First-principles data

orthorhombic GeMnTa (Pnma)
functional: r2SCAN
distance to the convex hull: 0.0 meV per atom
cohesive energy E_c: 5.36 eV atom⁻¹
DOS(E_F): 0.33 per eV per atom
bare Sommerfeld coefficient: 2.37 mJ/(mol K²)
calculated density: 11.62 g/cm^3
E_form (SOC): -0.338 eV atom⁻¹

trigonal AuCHf3N (P-3m1)
functional: r2SCAN
distance to the convex hull: 85 meV per atom
cohesive energy E_c: 6.97 eV atom⁻¹
DOS(E_F): 0.28 per eV per atom
bare Sommerfeld coefficient: 3.96 mJ/(mol K²)
calculated density: 14.22 g/cm^3
E_form (SOC): -1.165 eV atom⁻¹

monoclinic Ba4BiGa (C2/c)
functional: r2SCAN
distance to the convex hull: 41 meV per atom
cohesive energy E_c: 2.85 eV atom⁻¹
DOS(E_F): 0.40 per eV per atom
bare Sommerfeld coefficient: 5.64 mJ/(mol K²)
calculated density: 4.92 g/cm^3
E_form (SOC): -0.628 eV atom⁻¹

tetragonal Co4IrRh (P4/mmm)
functional: r2SCAN, quasi-harmonic to first order, at constant pressure, with the electrons' part, if any
constant-pressure heat capacity C_p at 300 K computed with the r2SCAN functional: 145.2 J/(mol K)

orthorhombic Al4Cu2Rh (Cmmm)
functional: PET-OMAD-S (machine-learned potential)
softest optical mode frequency at q = 0 (negative if unstable): 87.27 cm^-1
orientation-averaged linear thermal expansion coefficient α_L(300 K): 13.59 ppm/°C
Grüneisen parameter at 300 K: 1.932
heat capacity at constant pressure (300 K): 161.70 J/(mol K)
entropy at 298.15 K: 190.82 J/(mol K)

orthorhombic CMn2Mo (Cmcm), double counting: fixed, bands: pbesol, kelvin: 600
functional: PBEsol+DMFT at 600 K with a fixed double counting
relative DMFT spectral weight of the magnetic ions at the poorer gap edge (taken as 0 for no gap or a gap set by a wide band): 0.00 %
electronic heat capacity coefficient by DMFT: 30.4 mJ/(mol K²)

Co2N (Pnnm), +1.8% shear strain between [010] and [100]
functional: PBEsol+DMFT
electronic specific-heat coefficient γ: 14.631 mJ/(mol K²)

NbRh2Al3 (P4/mmm)
functional: r2SCAN
distance to the convex hull: 30 meV per atom
cohesive energy E_c: 5.57 eV atom⁻¹
DOS(E_F): 0.39 per eV per atom
bare Sommerfeld coefficient: 5.46 mJ/(mol K²)
calculated density: 7.32 g/cm^3

monoclinic Br6Nd4S3 (C2/c)
functional: r2SCAN+rVV10
vibrational entropy S_vib at T = 50 K: 86 J/(mol K)
vibrational entropy S_vib at T = 100 K: 216 J/(mol K)
vibrational entropy S_vib at T = 200 K: 400 J/(mol K)
vibrational entropy S_vib at T = 298 K: 521 J/(mol K)
vibrational entropy S_vib at T = 600 K: 744 J/(mol K)
vibrational entropy S_vib at T = 1000 K: 907 J/(mol K)

monoclinic Ag8Ga7MnO16 (C2/m)
functional: a learned potential, harmonic, on a structure that the potential relaxed and DFT didn't
MLIP ratio of the top to the bottom of the first phonon gap (1 if gapless): 1
zero-point energy from a machine-learned potential: 62.1 meV per atom
vibrational contribution to the entropy at T = 298 K (ML potential): 691 J/(mol K)

pure Ni3Sn
functional: r2SCAN
ΔV/V on formation from the elements: -15.1 %
formation enthalpy: -62.0 kJ/mol
decomposition energy (compound minus competing phases): 2.20 kJ/mol
Young's modulus E: 231 GPa
B_0: 187 GPa
shear modulus: 89 GPa

Ca2IrCuGa (Imm2)
functional: r2SCAN
distance to the convex hull: 0.0 meV per atom
cohesive energy E_c: 4.09 eV atom⁻¹
DOS(E_F): 0.44 per eV per atom
bare Sommerfeld coefficient: 5.15 mJ/(mol K²)
calculated density: 6.59 g/cm^3
E_form (SOC): -0.479 eV atom⁻¹

rhombohedral C2Mo2O2W (R-3m)
functional: r2SCAN+rVV10, harmonic
edge wavenumber ratio ν_high/ν_low for the first gap in the r2SCAN lattice vibration spectrum (1 in the absence of a gap): 1.21
zero-point energy (r2SCAN): 81.8 meV per atom
DFT (r2SCAN) vibrational entropy at T = 298 K: 97.3 J/(mol K)

hexagonal C3La8N (P63mc)
functional: r2SCAN
distance to the convex hull: 72 meV per atom
cohesive energy E_c: 5.28 eV atom⁻¹
DOS(E_F): 0.49 per eV per atom
bare Sommerfeld coefficient: 13.8 mJ/(mol K²)
calculated density: 6.11 g/cm^3

orthorhombic Ge2MgRu (Cmcm)
functional: r2SCAN
distance to the convex hull: 62 meV per atom
cohesive energy E_c: 4.21 eV atom⁻¹
DOS(E_F): 0.24 per eV per atom
bare Sommerfeld coefficient: 2.24 mJ/(mol K²)
calculated density: 7.07 g/cm^3

tetragonal Al2Co4MoTa (P4/mmm), +0.75% (001) biaxial strain
functional: PBEsol+DMFT
electronic specific-heat coefficient γ: 60.712 mJ/(mol K²)

tetragonal AsCuOTh (P4/nmm)
functional: r2SCAN
distance to the convex hull: 0.0 meV per atom
cohesive energy E_c: 6.00 eV atom⁻¹
DOS(E_F): 0.03 per eV per atom
bare Sommerfeld coefficient: 0.28 mJ/(mol K²)
calculated density: 9.66 g/cm^3
E_form (SOC): -2.108 eV atom⁻¹

orthorhombic Ca2H8Pa (Immm)
functional: r2SCAN
distance to the convex hull: 0.0 meV per atom
cohesive energy E_c: 3.22 eV atom⁻¹
DOS(E_F): 0.14 per eV per atom
bare Sommerfeld coefficient: 3.7 mJ/(mol K²)
calculated density: 4.73 g/cm^3
E_form (SOC): -0.563 eV atom⁻¹

monoclinic BMgNaO3 (C2/c)
functional: r2SCAN
molar heat capacity at constant volume at 50 K: 10.8 J/(mol K)
molar heat capacity at constant volume at 100 K: 41.4 J/(mol K)
molar heat capacity at constant volume at 200 K: 81.0 J/(mol K)
molar heat capacity at constant volume at 298 K: 101.4 J/(mol K)
molar heat capacity at constant volume at 600 K: 129.6 J/(mol K)
molar heat capacity at constant volume at 1000 K: 141.0 J/(mol K)

monoclinic NiSr3Zn3 (C2/m)
functional: r2SCAN
distance to the convex hull: 35 meV per atom
cohesive energy E_c: 2.23 eV atom⁻¹
DOS(E_F): 0.68 per eV per atom
bare Sommerfeld coefficient: 11.27 mJ/(mol K²)
calculated density: 4.59 g/cm^3

cubic PPd6Y2 (Fm-3m)
functional: r2SCAN
distance to the convex hull: 62 meV per atom
cohesive energy E_c: 4.91 eV atom⁻¹
DOS(E_F): 0.39 per eV per atom
bare Sommerfeld coefficient: 8.19 mJ/(mol K²)
calculated density: 8.93 g/cm^3

CePt2Sn (P63/mmc)
functional: r2SCAN
distance to the convex hull: 11 meV per atom
cohesive energy E_c: 5.64 eV atom⁻¹
DOS(E_F): 1.08 per eV per atom
bare Sommerfeld coefficient: 10.20 mJ/(mol K²)
calculated density: 12.69 g/cm^3
E_form (SOC): -0.966 eV atom⁻¹

monoclinic Rb3S4Se (C2/m)
functional: r2SCAN+rVV10
distance to the convex hull: 107 meV per atom
cohesive energy E_c: 3.00 eV atom⁻¹
DOS(E_F): 0.33 per eV per atom
bare Sommerfeld coefficient: 6.24 mJ/(mol K²)
calculated density: 2.99 g/cm^3

rhombohedral CaGa2Mg2Zn2 (R-3m)
functional: r2SCAN
distance to the convex hull: 15 meV per atom
cohesive energy E_c: 2.33 eV atom⁻¹
DOS(E_F): 0.23 per eV per atom
bare Sommerfeld coefficient: 3.78 mJ/(mol K²)
calculated density: 4.25 g/cm^3

orthorhombic S2Sc3Se (Immm)
functional: r2SCAN
distance to the convex hull: 53 meV per atom
cohesive energy E_c: 5.42 eV atom⁻¹
DOS(E_F): 0.53 per eV per atom
bare Sommerfeld coefficient: 7.44 mJ/(mol K²)
calculated density: 4.14 g/cm^3

cubic CrFeSb (F-43m)
functional: r2SCAN
distance to the convex hull: 182 meV per atom
cohesive energy E_c: 3.48 eV atom⁻¹
DOS(E_F): 0.63 per eV per atom
bare Sommerfeld coefficient: 4.41 mJ/(mol K²)
calculated density: 6.95 g/cm^3
E_form (SOC): 0.087 eV atom⁻¹

C15 LaNi2 (Fd-3m)
functional: r2SCAN
distance to the convex hull: 25 meV per atom
cohesive energy E_c: 4.66 eV atom⁻¹
DOS(E_F): 0.50 per eV per atom
bare Sommerfeld coefficient: 3.54 mJ/(mol K²)
calculated density: 8.71 g/cm^3
observed: LaNi2 (phase not stated): Sommerfeld coefficient 12.519 mJ/(mol K²) (low-temperature heat capacity)

Sr2Ni3CuGe2 (P3m1)
functional: r2SCAN
distance to the convex hull: 32 meV per atom
cohesive energy E_c: 4.04 eV atom⁻¹
DOS(E_F): 0.49 per eV per atom
bare Sommerfeld coefficient: 9.28 mJ/(mol K²)
calculated density: 6.02 g/cm^3

EuSnP (P4/nmm)
functional: r2SCAN+rVV10
distance to the convex hull: 0.0 meV per atom
cohesive energy E_c: 4.12 eV atom⁻¹
DOS(E_F): 0.58 per eV per atom
bare Sommerfeld coefficient: 4.11 mJ/(mol K²)
calculated density: 6.42 g/cm^3
E_form (SOC): -0.986 eV atom⁻¹

monoclinic AgCd2InS4 (Cm)
functional: PBEsol
softest optical mode frequency at q = 0 (negative if unstable): 30.39 cm^-1
orientation-averaged linear thermal expansion coefficient α_L(300 K): 2.870 ppm/°C
Grüneisen parameter at 300 K: 0.324
heat capacity at constant pressure (300 K): 185.36 J/(mol K)
entropy at 298.15 K: 299.60 J/(mol K)

ScFeSi (P-62m)
functional: PBEsol+DMFT
electronic specific-heat coefficient γ: 8.181 mJ/(mol K²)

tetragonal NbSiY (I4/mmm), (100) facet, 5.9 Å thin film
functional: PBEsol+DMFT
electronic specific-heat coefficient γ: 10.056 mJ/(mol K²)